Computed values

PbTiF6 in F-43m | r2SCAN | volume of the unit cell: 485.8 Å³ | number of atoms in the cell: 32
Cu2CoAlO4 in P-3m1 | r2SCAN | unit cell volume: 78.64 Å³ | number of formula units Z: 1
Ni2Co8Pt in C2/m | r2SCAN | unit cell volume: 246.6 Å³ | number of atoms in the cell: 22 | volume per atom: 11.21 Å³
Ba2SrMoO6 in Fm-3m | PBEsol | volume of the conventional unit cell: 625.5 Å³ | number of formula units Z: 4